Simulation summary

crystal & space group & theory & remark & result \\
\hline
Sr(NH$_{2}$)$_{2}$ & I4$_{1}$/amd & HSE06 & - & calculated band gap 3.75 eV \\
Ba$_{4}$MgRe$_{2}$O$_{12}$ & R3m & r2SCAN & - & hole mass (in the ab plane) 3.9 m_e; hole mass (along c) 27 m_e \\
Y$_{2}$In$_{2}$SeS$_{3}$ & P3m1 & r2SCAN+rVV10 and r2SCAN & - & largest shear thickness coupling k2 0.7 %; largest clamped film e31f 0.21 C/m²; largest harvesting figure 0.13 GPa \\
Ta(110)/monolayer MoSSe (S side down) contact & - & r2SCAN+rVV10 & the sheet didn't stay whole & unrelaxed work of separation 2.27 J/m²; spacing 2.18 Å; work function of the contact 4.98 eV; change of vacuum level on adding the sheet -0.677 eV \\